compound & symmetry & system & method & remark & result \\
\hline
In$_{10}$GaSn$_4$ & I4/m & - & DFT (r2SCAN) & - & theoretical E$_g$ (with SOC) 0.00 eV \\
wurtzite InSb & P63mc & holes & r2SCAN + spin-orbit coupling & The undoped crystal's own electrons and holes change the coefficient by 10 μV/K or more up to 10¹⁹ per cm³ at 300 K, up to 10¹⁹ at 600 K and up to 10¹⁹ at 900 K, and the second set's often at heavier doping and lower temperature too. Those values, of which some even have their sign reversed, hang on the gap, and on giving electrons and holes the same relaxation time. r2SCAN can close a real gap. HSE06 gives these bands a gap of 0.12 eV & Seebeck coefficient (1e+18 cm⁻³ doping, 300 K) 47 uV/K; Seebeck coefficient (1e+19 cm⁻³ doping, 300 K) 154 uV/K; Seebeck coefficient (1e+20 cm⁻³ doping, 300 K) 75 uV/K \\
ScSF & P4/nmm & - & DFT (LDA) & - & theoretical E$_g$ 0.6 eV \\
Ca$_2$ZrO$_4$ & Pbam & Pm substituting for Ca & r2SCAN with HSE06 band edges & further charges may be stable & E$_{ZPL}$ (hole capture, initial charge 0) 4.84 eV; lattice relaxation energy for hole capture by the 0 charge state 0.98 eV; ⟨ħω⟩ (h⁺ capture, initial q = 0) 65 meV; Huang–Rhys factor S (lower bound, hole capture, q = 0) 15.0; classical barrier ΔE$_b$ for non-radiative hole capture in the 0 charge state 3.82 eV; peak emission energy E$_{em}$ for hole capture at charge 0 (if radiative) 3.86 eV \\
Mg2NiTa2O8 & C2/c & at 300 K & r2SCAN+U & - & lattice thermal conductivity 5.5 W m⁻¹ K⁻¹; lattice thermal conductivity without isotope scattering 5.5 W m⁻¹ K⁻¹; lattice thermal conductivity at a crystallite size of 100 nm 3.7 W m⁻¹ K⁻¹; thermal diffusivity of the lattice 2.0 mm²/s; C$_V$ 2.81 MJ/(m³ K); mode-heat-capacity-weighted average anharmonic linewidth as a percentage of frequency 1.6 \\
Co4P3S & Pm & (10-1) surface & r2SCAN+rVV10 & - & surface energy σ 1.3 J/m^2 \\
apatite-type Sr$_5$V$_3$O$_{12}$Br & - & - & DFT (r2SCAN) & - & elastic tensor component C$_{11}$ 81.0 GPa; elastic tensor component C$_{12}$ 16.7 GPa; elastic tensor component C$_{13}$ 57.9 GPa; elastic tensor component C$_{33}$ 144 GPa; elastic tensor component C$_{44}$ 32.9 GPa \\
Cs3RbAu2P2 & Pm & - & DFT (PBEsol) & - & polycrystalline shear wave velocity 1.077 km/s; θ$_D$ from the mean sound velocity 112.7 K \\
CoRh$_2$PtAl$_4$ & R$\bar{3}$m & - & DFT (r2SCAN) & - & ΔH$_f$ -1.0 eV atom⁻¹ \\
MgZnSi$_2$P$_4$ & I$\bar{4}$ & - & r2SCAN + spin-orbit coupling & - & spin splitting ΔE$_{VB}$ 0.00 meV; k-linear spin-splitting coefficient of the valence band 0.06 eV Å; spin-splitting energy ΔE (CB) 0.00 meV \\
Sr$_2$RhCuAl$_4$ & Amm2 & - & DFT (r2SCAN) & - & mean Bader charge on strontium atoms 1.32 e; mean Bader charge on rhodium atoms -3.52 e; mean Bader charge on copper atoms -2.33 e; mean Bader charge on aluminum atoms 0.80 e \\
C$_{11}$H$_{16}$ClN$_3$O$_6$S$_2$ & P$\bar{1}$ & - & r2SCAN+rVV10 & - & energy above the convex hull 289 meV per atom; cohesive energy of the solid 4.47 eV atom⁻¹; crystallographic density D$_x$ 1.70 g/cm^3 \\